Ru (0001)/N-terminated TaN (101̄2) (tungsten carbide structure) interface; r2SCAN+rVV10; work of separation 3.07 J/m^2; metal–substrate work of adhesion Wa (not exceeding 2σ_metal) 3.07 J/m^2; wetting angle θ 93 deg; equilibrium interfacial distance d0 1.57 Å